Crystal & Symmetry & Method & Remark & Magnetic moment [μB per formula unit] \\
\hline
Al1 H1 Si1 Sr1 & No. 156 & r²SCAN+rVV10 & - & 0.00 \\
ErPtSn intermetallic & No. 189 & r2SCAN & 4f moments left out & 0.00 \\
Cu$_{2}$TiO$_{4}$ (copper titanium oxide) & No. 10 & r2SCAN & - & 0.00 \\
Ca12 H4 O20 Si3 & No. 81 & r2SCAN & - & 0.00 \\
CaLaNi10 & P-4m2 & r2SCAN & - & 5.69 \\
YRh$_{2}$Si (yttrium rhodium silicide) & No. 194 & r2SCAN & - & 0.00 \\
V$_{2}$P (vanadium phosphide) & No. 38 & r2SCAN & - & 0.01 \\
ZnSnSb2 & I-42d & HSE06+D3 & - & 0.00 \\
Ba(IO3)2 & P21/c & r²SCAN+rVV10 & - & 0.00 \\
Al1 Cr1 In1 Mn1 Ti4 & No. 25 & r2SCAN & - & 0.84 \\
K1 Mn2 O1 Sb1 & No. 107 & r2SCAN & - & 0.00 \\
BaCaMn$_{2}$O$_{6}$ (barium calcium manganese oxide) & No. 123 & PW91 & not the ground state & 5.99 \\